Computed values

Within r²SCAN+rVV10 with HSE06 band edges, γ-Bi₂MoO₆(120) covered by trigonal GeO₂(10-10) is found to have a VBO (GeO₂ relative to Bi₂MoO₆) of -1.02 eV and a CBO (GeO₂ relative to Bi₂MoO₆) of 1.37 eV.